First-principles data

When CuAuF5 (C2/c) is calculated with r2SCAN+U+rVV10, the average Bader charge of Cu is 1.46 e, the average Bader charge of Au is 1.57 e and the average Bader charge of F is -0.61 e.
When Nb3Fe8Cu (R3m) is calculated with DFT-r2SCAN, the average Bader charge of Nb is 0.96 e, the average Bader charge of Fe is -0.33 e and the average Bader charge of Cu is -0.22 e.
When LaNi2BiAs (P4/nmm) is calculated with DFT-r2SCAN, the average Bader charge of La is 1.55 e, the average Bader charge of Ni is -0.23 e, the average Bader charge of Bi is -0.48 e and the average Bader charge of As is -0.61 e.
When CaZn2Ga4 (C2/m) is calculated with DFT-r2SCAN, the average Bader charge of Ca is 1.36 e, the average Bader charge of Zn is -0.08 e and the average Bader charge of Ga is -0.30 e.
We ran DFT-r2SCAN on Er3BeCrS7 (P63) and found that its average Bader charge of Er is 1.99 e, its average Bader charge of Be is 1.68 e, its average Bader charge of Cr is 1.35 e and its average Bader charge of S is -1.28 e.
We ran DFT-r2SCAN on Y3GeS2 (Immm) and found that its average Bader charge of Y is 1.77 e, its average Bader charge of Ge is -2.12 e and its average Bader charge of S is -1.60 e.
We ran DFT-r2SCAN on Sc2RuAl4Ge2 (I4/mmm) and found that its average Bader charge of Sc is 1.50 e, its average Bader charge of Ru is -5.01 e, its average Bader charge of Al is 1.56 e and its average Bader charge of Ge is -2.10 e.
When Ba2HTeF (I-4m2) is calculated with r2SCAN+rVV10, the average Bader charge of Ba is 1.48 e, the average Bader charge of H is -0.71 e, the average Bader charge of Te is -1.39 e and the average Bader charge of F is -0.86 e.
When BaCoNpO6 (P312) is calculated with r2SCAN+U, the average Bader charge of Ba is 1.70 e, the average Bader charge of Co is 1.51 e, the average Bader charge of Np is 2.91 e and the average Bader charge of O is -1.02 e.
We ran DFT-r2SCAN on LaPd6Pt6 (Immm) and found that its average Bader charge of La is 1.79 e, its average Bader charge of Pd is 0.00 e and its average Bader charge of Pt is -0.30 e.
When BaPb2(CO3)2F2 (R-3m) is calculated with r2SCAN+rVV10, the average Bader charge of Ba is 1.74 e, the average Bader charge of Pb is 1.48 e, the average Bader charge of C is 2.35 e, the average Bader charge of O is -1.30 e and the average Bader charge of F is -0.79 e.
We ran DFT-r2SCAN on Nd4GaSbS9 (Aea2) and found that its average Bader charge of Nd is 1.97 e, its average Bader charge of Ga is 1.34 e, its average Bader charge of Sb is 1.22 e and its average Bader charge of S is -1.16 e.
We ran DFT-r2SCAN on SrAl2Si2O8 (C2/c) and found that its average Bader charge of Sr is 1.71 e, its average Bader charge of Al is 2.58 e, its average Bader charge of Si is 3.33 e and its average Bader charge of O is -1.69 e.
We ran r2SCAN+rVV10 on C9H12ClCuN5O6 (P-1) and found that its average Bader charge of Cu is 1.24 e, its average Bader charge of C is 0.32 e, its average Bader charge of O is -0.91 e, its average Bader charge of N is -0.49 e, its average Bader charge of H is 0.33 e and its average Bader charge of Cl is -0.24 e.
When Pt3Ag3Au (P63/m) is calculated with DFT-r2SCAN, the average Bader charge of Pt is -0.18 e, the average Bader charge of Ag is 0.24 e and the average Bader charge of Au is -0.19 e.
When Ag2PuI6 (R3) is calculated with r2SCAN+rVV10, the average Bader charge of Ag is 0.40 e, the average Bader charge of Pu is 1.80 e and the average Bader charge of I is -0.43 e.